Calculated properties

crystal & space group & method & result \\
\hline
tetragonal Pt$_5$TlAs & P4/mmm & r2SCAN & unit cell volume 117.2 Å³; number of formula units Z 1; volume per atom 16.74 Å³ \\
cubic LiRuNiGa & F-43m & HSE06 & conventional cell volume (Z = 4) 192.4 Å³ \\
tetragonal Ag$_4$Si & I-42m & LDA & volume of the conventional unit cell 168.3 Å³; number of atoms in the cell 10 \\
monoclinic Pb$_3$Zr$_2$SnO$_9$ & Cm & PBEsol & conventional cell volume 428.5 Å³; number of atoms in the cell 30; volume per atom 14.28 Å³ \\
trigonal Ge$_2$P$_2$Te$_5$ & P-3m1 & LDA & volume of the conventional unit cell 227.0 Å³; number of formula units Z 1 \\
rhombohedral RbSr$_3$BiO$_6$ & R-3c & r2SCAN & cell volume (hexagonal axes) 1087 Å³; number of formula units Z 6; volume per atom 16.47 Å³ \\
tetragonal Mg$_2$SeTe & I-42d & r2SCAN & unit cell volume 475.4 Å³; number of atoms in the cell 16 \\
rhombohedral GaTe & R-3m & r²SCAN+D3(BJ) & volume of the conventional unit cell (hexagonal axes) 365.3 Å³; number of formula units Z 6 \\
orthorhombic Rb$_2$Cr$_2$O(AsO$_4$)$_2$ & Pnma & r²SCAN+U & conventional cell volume 902.4 Å³; number of formula units Z 4; volume per atom 15.04 Å³ \\
tetragonal NbNi & P4/mmm & r²SCAN-L & conventional cell volume (2 atoms) 28.41 Å³ \\
AlB2-type ScB2 & P6/mmm & PBEsol & cell volume V (Z = 1) 29.57 Å³ \\
LaYSc2Au4Al4 & C2/m & PET-OMAD-S (machine-learned potential) & cell volume V 481.7 Å³; number of formula units Z 2 \\
monoclinic KBiSTe & P2$_1$/m & LDA & unit cell volume (Z = 2) 240.3 Å³; volume per atom 30.04 Å³ \\
hexagonal Ni$_3$In$_2$Sn & P6/mmm & HSE06 & unit-cell volume (Z = 1) 101.5 Å³ \\
rhombohedral HfFeCo$_4$Sn$_2$ & R-3m & r2SCAN & conventional cell volume (hexagonal axes, 24 atoms) 340.8 Å³; volume per atom 14.20 Å³ \\
monoclinic Ba$_2$VSeS$_3$ & P2$_1$ & PBEsol & volume of the conventional unit cell 367.6 Å³; number of atoms in the cell 14 \\
orthorhombic Mg$_3$MnTe$_4$ & Pmn2$_1$ & r2SCAN & unit-cell volume 533.3 Å³; number of atoms in the cell 16; volume per atom 33.33 Å³ \\
rhombohedral LiScO$_2$ & R-3m & r2SCAN & unit cell volume (hexagonal axes) 121.4 Å³; number of atoms in the cell 12 \\
rhombohedral CaGaSbS & R3m & r2SCAN & conventional cell volume (hexagonal axes) 367.8 Å³; number of atoms in the cell 12 \\
Cs2ScInBr6 & I4/m & r²SCAN+rVV10 & volume of the unit cell 737.8 Å³; number of atoms in the cell 20 \\
rhombohedral Ga$_3$B$_2$Sb$_5$ & R3m & r2SCAN & conventional cell volume (hexagonal axes, 30 atoms) 731.8 Å³ \\
hexagonal NbCrGe & P-62m & r2SCAN & cell volume V 139.8 Å³; number of formula units Z 3; volume per atom 15.53 Å³ \\
Ca2CdZnO4 & Cm & MACE-MPA-0 (machine-learned potential) & unit cell volume 252.2 Å³; number of formula units Z 2; volume per atom 15.77 Å³ \\
La2YLuPSbBi2 & Pm & BEEF-vdW & unit-cell volume (Z = 1) 252.6 Å³; volume per atom 31.57 Å³ \\